Task: estimate the r2SCAN+U result for Ag2CoGaF7 weberite.
Answer: hole mass (along a) 4.9 m_e, hole mass (along c) 9.4 m_e and hole mass (along b) 16 m_e

Task: estimate the r2SCAN+rVV10 result for Sc3SeBr7 (P3m1).
Answer: hole mass (in the ab plane) 4.6 m_e and hole mass (along c) 0.71 m_e

Task: estimate the r2SCAN+rVV10 result for In2(C2O4)3·6H2O (P2_1/c).
Answer: hole mass (at 10° from a) 7.2 m_e, hole mass (at 10° from the normal to the ab plane) 26 m_e and hole mass (along b) 37 m_e

Task: estimate the r2SCAN+U+rVV10 result for MnHBr4 (P-1).
Answer: hole mass (at 11° from c) 1.6 m_e, hole mass (at 23° from a) 2.7 m_e and hole mass (at 23° from the normal to the ac plane) 2.9 m_e

Task: estimate the r2SCAN+rVV10 result for C18H6Ca3O12 (R-3).
Answer: hole mass (in the ab plane) 48 m_e and hole mass (along c) 48 m_e

Task: estimate the r2SCAN+U result for V2O3F (Amm2).
Answer: hole mass (along c) 1.7 m_e, hole mass (along b) 2.8 m_e and hole mass (along a) 9.1 m_e

Q: What does r²SCAN give for MgScON (P4/mmm)?
A: The hole mass (in the ab plane) is 0.26 m_e and the hole mass (along c) is 5.5 m_e.

Task: estimate the r²SCAN result for YTa3N6 (P21/m).
Answer: hole mass (along b) 0.60 m_e, hole mass (at 17° from [101]) 0.80 m_e and hole mass (at 15° from [10−1]) 1.1 m_e

Q: What does r²SCAN give for MgPtTeO6 (P-31c)?
A: The hole mass (in the ab plane) is 3.5 m_e and the hole mass (along c) is 3.0 m_e.

Task: estimate the r2SCAN+rVV10 result for CsRb2Ag3P2 (R-3m).
Answer: hole mass (in the ab plane) 0.80 m_e and hole mass (along c) 1.3 m_e

Q: What does r2SCAN+rVV10 give for C11H11N3O7 (P-1)?
A: The hole mass (at 15° from b) is 43 m_e.

Task: estimate the r²SCAN result for Cu2ScInO4 (P-3m1).
Answer: hole mass (in the ab plane) 2.0 m_e and hole mass (along c) 8.0 m_e

Q: What does r²SCAN give for Tb2Hf2O5S2 (I4/mmm)?
A: The hole mass (in the ab plane) is 0.51 m_e.

Task: estimate the r²SCAN result for ordered AgTa0.5Nb0.5O3 (P2_12_12).
Answer: hole mass (along b) 6.3 m_e, hole mass (along c) 7.2 m_e and hole mass (along a) 7.4 m_e

Q: What does r²SCAN give for LiSr2PuO6 (P2_1/c)?
A: The hole mass (along b) is 3.2 m_e, the hole mass (at 17° from c) is 5.6 m_e and the hole mass (at 17° from the normal to the bc plane) is 8.4 m_e.

Task: estimate the r²SCAN result for BaYInO4 (P2_1/c).
Answer: hole mass (along b) 0.57 m_e and hole mass (along c) 3.2 m_e

Task: estimate the r2SCAN+rVV10 result for C4H16I4N2O2Pb (P2_1/c).
Answer: hole mass (along b) 0.43 m_e, hole mass (at 6° from the normal to the ab plane) 0.45 m_e and hole mass (at 6° from a) 0.64 m_e

Q: What does r2SCAN+rVV10 give for C6H20CuN4O6 (P-1)?
A: The hole mass (at 7° from [101]) is 33 m_e.

Q: What does r2SCAN+rVV10 give for GaCrTe3 (P21/m)?
A: The hole mass (along b) is 0.19 m_e, the hole mass (at 4° from the normal to the bc plane) is 1.1 m_e and the hole mass (at 4° from c) is 4.0 m_e.

Q: What does r2SCAN+rVV10 give for CaLaAgTe3 (P2_1/m)?
A: The hole mass (along b) is 0.24 m_e, the hole mass (at 5° from a) is 1.9 m_e and the hole mass (at 5° from the normal to the ab plane) is 16 m_e.

Q: What does r2SCAN+rVV10 give for CoOs(NH3)6(SCN)6 (P-1)?
A: The hole mass (at 17° from [1−10]) is 18 m_e.

Task: estimate the r2SCAN+U result for Ba6Ni5O15 (R32).
Answer: hole mass (in the ab plane) 22 m_e and hole mass (along c) 19 m_e

Q: What does r2SCAN+U give for Rb3UCl7 (Cm)?
A: The hole mass (at 2° from the normal to the ab plane) is 26 m_e and the hole mass (along b) is 50 m_e.

Q: What does r2SCAN+rVV10 give for NbHTe2 (R3m)?
A: The hole mass (in the ab plane) is 0.46 m_e and the hole mass (along c) is 1.7 m_e.

Q: What does r²SCAN give for K3GdNb2O8 (P-3m1)?
A: The hole mass (in the ab plane) is 4.6 m_e and the hole mass (along c) is 6.9 m_e.

Q: What does r²SCAN give for LiGa2NbO6 (C2/c)?
A: The hole mass (at 9° from [10−1]) is 1.0 m_e, the hole mass (at 24° from [101]) is 1.7 m_e and the hole mass (along b) is 27 m_e.

Q: What does r2SCAN+rVV10 give for C42H24N4 (P-1)?
A: The hole mass (along a) is 0.64 m_e and the hole mass (at 6° from c) is 26 m_e.

Task: estimate the r²SCAN result for K3Ba2RuO6 (C2/m).
Answer: hole mass (along a) 2.6 m_e and hole mass (along b) 38 m_e

Task: estimate the r2SCAN+rVV10 result for Rb2MgZnP2 (Ibam).
Answer: hole mass (along c) 0.47 m_e, hole mass (along a) 0.54 m_e and hole mass (along b) 6.8 m_e

Q: What does r2SCAN+rVV10 give for Rb2SrThS4 (P2/m)?
A: The hole mass (at 13° from the normal to the bc plane) is 1.1 m_e, the hole mass (along b) is 1.1 m_e and the hole mass (at 13° from c) is 2.7 m_e.

Task: estimate the r2SCAN+rVV10 result for Ag4ZrSe4 (I-42m).
Answer: hole mass (in the ab plane) 1.1 m_e and hole mass (along c) 9.0 m_e

Q: What does r2SCAN+U give for Li4MnCr3(PO4)4 (Pm)?
A: The hole mass (along b) is 1.2 m_e and the hole mass (along a) is 29 m_e.